Compound & Space group & Functional & Result \\
\hline
RaThBr$_6$ (radium thorium bromide) & C2/c, no. 15 & r²SCAN & cell volume (Z = 4) 1280 Å³ \\
SrMgAu$_5$ intermetallic & I$\bar{4}$m2, no. 119 & GGA-PBEsol & cell volume (Z = 2) 274.5 Å³; volume per atom 19.61 Å³ \\
MgPb$_4$S$_3$Se$_2$ & I4mm, no. 107 & r²SCAN & cell volume (20 atoms) 527.5 Å³ \\
HfFePb & Pnma & PET-OMat-S (machine-learned potential) & cell volume (Z = 4) 231.7 Å³ \\